DFT results

β-GaSe in P63/mmc by r²SCAN+rVV10 → unit cell volume 196.7 Å³, number of atoms in the cell 8
Ta4LaNa3O12F2 in R-3m by r²SCAN → cell volume V (hexagonal axes, 66 atoms) 860.0 Å³
NbAlN2 in R-3m by PBEsol → volume of the conventional unit cell (hexagonal axes) 112.8 Å³, number of atoms in the cell 12, volume per atom 9.399 Å³
Mo8Be4Li5Si12N32 in C2/m by r²SCAN+rVV10 → volume of the unit cell 1171 Å³, number of atoms in the cell 122